Simulation summary

ZnNi3O4 (Pm-3m, no. 221) by r2SCAN+U -> unit cell volume 74.32 Å³, number of atoms in the cell 8, volume per atom 9.290 Å³
MgS (F-43m) by r2SCAN+rVV10 -> unit cell volume (Z = 4) 180.1 Å³
K3Zn(NO3)Cl4 (Pnma, no. 62) by r2SCAN meta-GGA -> unit-cell volume 1074 Å³, number of formula units Z 4, volume per atom 22.37 Å³
PtCu2 (Pmmm, no. 47) by r2SCAN meta-GGA -> unit cell volume (Z = 4) 154.1 Å³, volume per atom 12.84 Å³
WO3 (P-421m) by DFT (PBEsol) -> unit cell volume (16 atoms) 223.3 Å³
MoW7 (P4/mmm, no. 123) by PET-OMat-S (machine-learned potential) -> volume of the unit cell 129.0 Å³, number of formula units Z 1
GaSc2N3 (P-3m1, no. 164) by DFT (PBE) -> unit cell volume (Z = 1) 65.33 Å³
PrAsO4 (I4_1/a, no. 88) by r2SCAN meta-GGA -> volume of the conventional unit cell 311.0 Å³, number of formula units Z 4